r²SCAN gives TiCu2Ag2S4 (No. 121) a powder SHG coefficient of 35.4 pm/V, a maximum second-order NLO coefficient d for co-polarized fundamental and SH waves of 48.4 pm/V and a Miller δ of 0.139 pm/V.
HSE06 + SOC gives electrons in CdBe4Te5 (I-4m2) a S (600 K, doping 1e+18 cm⁻³) of -559 μV/K, a S (600 K, doping 1e+19 cm⁻³) of -364 μV/K, a S (600 K, doping 1e+20 cm⁻³) of -198 μV/K and a S (600 K, doping 1e+21 cm⁻³) of -85 μV/K.
r²SCAN gives Mo5V6Nb (No. 65) a bulk elastic modulus of 225 GPa.
r²SCAN gives InO2H (No. 58) (remark: has imaginary modes) a largest imaginary phonon frequency of -807 cm-1, a phonon cutoff frequency of 1493 cm-1 and a highest LO phonon frequency at Γ of 1493 cm-1.
r2SCAN+U shifted to the HSE06 gap gives PaMnCo2O6 (No. 1) a photon energy at which the direct absorption coefficient reaches 1 μm⁻¹ of 2.93 eV, a theoretical absorption onset energy minus bandgap of 0.26 eV, a photon energy at which the direct absorption coefficient reaches 10 μm⁻¹ of 4.27 eV, an α at 589 nm (direct transitions only) of 0.00 per μm and an ideal solar cell efficiency for a 0.5 μm thick absorber with direct absorption only of 4.9 %.
r2SCAN+rVV10 gives C9H11N3O2S (No. 2) a minimum hydrogen–oxygen bond distance d_min of 0.97 angstrom, a minimum hydrogen–nitrogen bond distance d_min of 1.01 angstrom, a minimum carbon–hydrogen bond distance d_min of 1.08 angstrom, a minimum carbon–nitrogen bond distance d_min of 1.29 angstrom, a minimum carbon–oxygen bond distance d_min of 1.35 angstrom and a shortest C–C bond length of 1.38 angstrom.
r²SCAN gives SnBeCu2S4 (No. 121) an εs of 11.4.
r²SCAN predicts that TlSO3Cl (No. 166) has a per-atom electron population of the occupied Cl(3p) states of 5.3, a chlorine 3p band centre (filled states only, valence band top at zero) of -1.37 eV, a per-atom electron population of the occupied O(2p) states of 4.8 and an oxygen 2p band centre (filled states only, valence band top at zero) of -2.59 eV.
r²SCAN predicts that orthorhombic perovskite lanthanum indium oxide has an a-axis thermal pressure coefficient at room temperature of 3.2 MPa/K, a ∂Pb/∂T at constant strain at room temperature of 3.5 MPa/K and a thermal pressure coefficient along the c axis at room temperature of 4.2 MPa/K.
r²SCAN gives BaCoCm2S5 (No. 140) a size of the spin moment per cobalt atom with spin-orbit interaction included of 2.26 μ_B and a size of the spin moment μS per curium atom with spin-orbit interaction included of 6.53 μ_B.
r²SCAN gives the (110) face of Pd2BaSi2 (No. 63) (top layer 2 Si, then BaPd2) a scalar surface stress ½ Tr f (positive if tensile) of 1.0 N/m.
r²SCAN gives SnPtGd (No. 189) a mass per unit volume of 11.84 g cm⁻³, an E_hull (compound itself excluded from the hull) of -137 meV/atom, an energy of cohesion of 5.46 eV/atom and an electronic density of states at the Fermi level N(EF) of 0.29 per eV per atom.